Within r2SCAN, La2PdSiO6 (Pmma) is found to have a density of 6.35 g/cm³, an energy above competing phases of 182 meV/atom, a cohesive energy of 6.19 eV/atom and a states at Fermi level of 0.16 per eV per atom.
MgZrCo$_2$Ni$_2$ (Imm2, No. 44) (1 + 1 superlattice) was studied in PBEsol, where its density equals 7.554 g/cm³, its mean distance to the nearest neighbour equals 2.501 Å, its lattice constant a equals 4.716 Å, its lattice constant b equals 4.785 Å, its lattice constant c equals 6.833 Å and its mean distance from Co to its 6 nearest neighbours equals 2.383 Å.
CsBe$_4$As$_2$P (C2/m, No. 12) was studied in HSE06, where its density equals 4.071 g/cm³, its mean distance to the nearest neighbour equals 2.374 Å, its lattice constant a equals 6.523 Å, its lattice constant b equals 3.766 Å, its lattice constant c equals 11.82 Å and its β of the conventional cell equals 100.6 °.
Within r2SCAN+rVV10, LiCl$_5$ (Cm, No. 8) is found to have a density of 2.09 g/cm³.